1. NbPO5 (P4/nmm): r²SCAN+D3(BJ)-ATM unit cell volume (14 atoms) 168.6 Å³
2. KEuPSe4 (P21/m): optB88-vdW conventional cell volume 404.5 Å³, number of formula units Z 2
3. PtCd2 (Fm-3m): SCAN volume of the unit cell 253.3 Å³, number of formula units Z 4, volume per atom 21.11 Å³
4. SiTe (Cmc2_1): rVV10 unit-cell volume (8 atoms) 234.0 Å³
5. Nb2MoO6 (P3): PET-OMAD-S (machine-learned potential) cell volume 201.8 Å³, number of atoms in the cell 18, volume per atom 11.21 Å³
6. ZrTiN2 (I4_1/amd): PBEsol volume of the unit cell (16 atoms) 170.3 Å³
7. Ag3BiSe4 (I-42m): r2SCAN unit cell volume (Z = 2) 452.5 Å³, volume per atom 28.28 Å³
8. TaNbC (P3m1): PET-MAD-S 1.6 (machine-learned potential) unit cell volume 41.86 Å³, number of atoms in the cell 3
9. HgIn4As4S (R3m): MACE-MPA-0+D3(BJ) (machine-learned potential) unit-cell volume (hexagonal axes, 30 atoms) 851.1 Å³
10. Na2LiGaI4 (I4/mmm): LDA unit cell volume (16 atoms) 474.3 Å³
11. CdBeSeTe (Pmm2): PET-OMat-S (machine-learned potential) cell volume V (Z = 1) 103.8 Å³
12. TiNiSi4 (Amm2): r2SCAN volume of the conventional unit cell 158.9 Å³, number of formula units Z 2
13. Na2Sn2Se3 (I213): r2SCAN cell volume V 768.6 Å³, number of atoms in the cell 28, volume per atom 27.45 Å³
14. Ba5H(BO3)3 (C222_1): r2SCAN unit cell volume 1193 Å³, number of formula units Z 4, volume per atom 16.57 Å³
15. Y2CoMnCSi2 (Cm): r2SCAN unit cell volume 216.1 Å³, number of atoms in the cell 14
16. HoCo2As2 (P4/nmm): PBE volume of the conventional unit cell (10 atoms) 156.3 Å³